PBE gives Au₂PdIn [Pmmm] a volume of the unit cell (Z = 1) of 72.09 Å³.
r2SCAN predicts that Co₄NbV₃ [I4/mmm] has a conventional cell volume of 192.8 Å³ and a number of atoms in the cell of 16.
PBEsol predicts that Mg₂Cd₂S₃Se [P3m1] has a unit cell volume of 195.7 Å³ and a number of formula units Z of 1.
r2SCAN gives CaGe [Cmcm] a conventional cell volume (8 atoms) of 197.1 Å³.
r2SCAN gives Sr₂HfNbO₆ [P4/mmm] a unit cell volume of 135.1 Å³, a number of formula units Z of 1 and a volume per atom of 13.51 Å³.
r2SCAN+rVV10 predicts that La(CN₂)I [P2₁/m] has a unit cell volume (10 atoms) of 233.3 Å³ and a volume per atom of 23.33 Å³.
r2SCAN+rVV10 gives TiCrN [P4/nmm] a cell volume of 61.31 Å³ and a number of atoms in the cell of 6.
PET-OMat-S (machine-learned potential) predicts that Sr2CrTaO6 [P4/mbm] (remark: not the ground state) has a cell volume V of 254.4 Å³ and a number of formula units Z of 2.
LAK predicts that Zr₅Al₂C₃ [R3̄m] has a cell volume V (hexagonal axes) of 507.1 Å³ and a number of formula units Z of 3.
r2SCAN+D4 gives RhTe₃ [C2/m] a volume of the conventional unit cell (32 atoms) of 865.6 Å³.
SevenNet-l3i5 (machine-learned potential) predicts that sodium germanide [Fd3̄m] has a conventional cell volume (Z = 8) of 361.3 Å³ and a volume per atom of 22.58 Å³.
MACE-MPA-0 (machine-learned potential) gives KRb₅Au₂Br₄ [C2/m] a cell volume V of 999.0 Å³, a number of formula units Z of 2 and a volume per atom of 41.62 Å³.